Compound	Space group	Functional	Result
SrAgSCl	P4/nmm	SevenNet-0 (machine-learned potential)	volume of the conventional unit cell (8 atoms) 188.3 Å³; volume per atom 23.54 Å³
Cd2SeTe	R3m	DFT (LDA)	volume of the conventional unit cell (hexagonal axes) 365.7 Å³; number of atoms in the cell 12
Nb2SSi	P63/mmc	DFT-PBEsol	volume of the conventional unit cell 126.4 Å³; number of formula units Z 2
Cs2F6InSc	Fm-3m	PET-MAD-S 1.6 (machine-learned potential)	volume of the conventional unit cell (Z = 4) 810.9 Å³; volume per atom 20.27 Å³
CoNiGe	P3m1	PET-OMat-S (machine-learned potential)	volume of the conventional unit cell (6 atoms) 70.13 Å³
Si2Zr	Fddd	DFT (r2SCAN)	volume of the conventional unit cell 398.2 Å³; number of formula units Z 8; volume per atom 16.59 Å³
Al7As3NP3	R3m	SevenNet-0 (machine-learned potential)	volume of the conventional unit cell (hexagonal axes, 42 atoms) 850.5 Å³
monoclinic Ga2Se3	-	r²SCAN+rVV10	volume of the conventional unit cell 492.4 Å³; number of formula units Z 4
BMn3NiY	P6/mmm	DFT (r2SCAN)	volume of the conventional unit cell 173.0 Å³; number of formula units Z 2; volume per atom 14.42 Å³
CoMnTi2	P4/mmm	SevenNet-l3i5 (machine-learned potential)	volume of the conventional unit cell (Z = 1) 52.68 Å³; volume per atom 13.17 Å³
Au3Bi4La3	I-43d	hybrid DFT (HSE06)	volume of the conventional unit cell (Z = 4) 1112 Å³
hexagonal close-packed Os	-	PET-OMat-S (machine-learned potential)	volume of the conventional unit cell 28.72 Å³; number of atoms in the cell 2